{"formula": "cubic AlP (100)/cubic CuCl (100) junction, coincidence cell 2", "xc": "r2SCAN+rVV10", "shortest distance across [Å]": 2.17}
{"formula": "Cmcm Ca3VN3(001) on Fd-3m C(111), fit 2", "xc": "r2SCAN+rVV10", "shortest distance across [Å]": 1.53}
{"formula": "CsCl-type TmTl (100)/rhombohedral SnSb2Te4 (0001) junction, coincidence cell 2", "xc": "r2SCAN+rVV10", "shortest distance across [Å]": 2.91, "interface dipole [eV]": -1.18}
{"formula": "Pm-3m HfRu(110) on I4/mmm Ba2ZrO4(001)", "xc": "r2SCAN+rVV10", "shortest distance across [Å]": 2.12, "interface dipole [eV]": 3.85}
{"formula": "C2/m Ni3Sn4(100) on R-3m B13C2(01-12)", "xc": "r2SCAN+rVV10", "shortest distance across [Å]": 1.97}
{"formula": "C15 YNi2 (111)/tetragonal BaO2 (110) junction", "xc": "r2SCAN+rVV10", "shortest distance across [Å]": 1.75, "interface dipole [eV]": 2.52}
{"formula": "tetragonal V3B2 (100)/orthorhombic Sr2In2O5 (100) junction", "xc": "r2SCAN+rVV10", "shortest distance across [Å]": 1.75}
{"formula": "C15 PrMg2 (111)/tetragonal CsAgO (100) junction", "xc": "r2SCAN+rVV10", "shortest distance across [Å]": 2.00, "interface dipole [eV]": 2.16}
{"formula": "orthorhombic Ti9Se2 (100)/c-BN (110) junction", "xc": "r2SCAN+rVV10", "shortest distance across [Å]": 1.98, "interface dipole [eV]": -1.40}
{"formula": "rhombohedral Bi3Se4 (0001)/cubic CdS (111)A junction", "xc": "r2SCAN+rVV10", "shortest distance across [Å]": 2.62, "interface dipole [eV]": -0.11}
{"formula": "cubic YB6 (110)/trigonal CaMg2Sb2 (0001) junction", "xc": "r2SCAN+rVV10", "shortest distance across [Å]": 2.36, "interface dipole [eV]": 2.18}
{"formula": "cubic TiRu (110)/cubic CdS (110) junction", "xc": "r2SCAN+rVV10", "shortest distance across [Å]": 2.44, "interface dipole [eV]": 0.40}